Calculated properties

fcc Ru was studied in LAK, where its unit-cell volume (4 atoms) equals 56.58 Å³ and its volume per atom equals 14.15 Å³.